- Ba1 F1 N1 Zn1 [P4/nmm]: PBE+D3 hole mass (harmonic mean over directions) 0.841 m_e
- 2H-AlP: PBE hole mass (harmonic mean over directions) 0.448 m_e
- Ba2GaO3Cl [P4/nmm]: r²SCAN calculated least direct gap 2.77 eV
- O1 Zn1 [F-43m]: PBE hole mass (harmonic mean over directions) 0.342 m_e [experiment: O1 Zn1 (P63mc): hole mass = 0.59 m_e (overall value)]
- Cu4 H4 Mg1 Ni1 [Cmmm]: r²SCAN formation energy 0.09 eV per atom
- Ni2 O7 P2 [P-31m]: r²SCAN net magnetic moment 0.00 μB per atom
- double perovskite Cs2LiLuCl6: r²SCAN density 3.88 g/cm³, energy above competing phases -18 meV/atom, cohesive energy 3.95 eV/atom
- Ni3 Se2 [Ia-3d]: r²SCAN density 7.29 g/cm³, energy above competing phases 200 meV/atom, cohesive energy 3.89 eV/atom, states at Fermi level 0.82 per eV per atom [experiment: Ni3 Se2 (rhombohedral, R32): density = 7.287 g/cm³ (X-ray density)]
- Al1 O4 Ta1 [P2/c]: G0W0 from r²SCAN (with r²SCAN's spin-orbit coupling added) calculated least direct gap by G0W0 with spin-orbit coupling 6.20 eV, calculated excess of the least direct gap over the band gap by G0W0 with spin-orbit coupling 0.27 eV
- C4 Cd3 N8 Tl2 [C2/m]: r²SCAN+rVV10 density 5.91 g/cm³, energy above competing phases 26 meV/atom, cohesive energy 4.60 eV/atom
- Li1 Pt2 [Fd-3m]: LDA density 13.60 g/cm³, states at Fermi level 0.35 per eV per atom
- ordered ZnS0.5Te0.5 [P-4m2], biaxially strained by +1.2% in the (001) plane: Stillinger-Weber (force field) volume 24.4 Å³ per atom